Computed values

## InMg2Rh3 in #65
DFT-r2SCAN results
maximum first-shell bond length around rhodium: 2.726 Å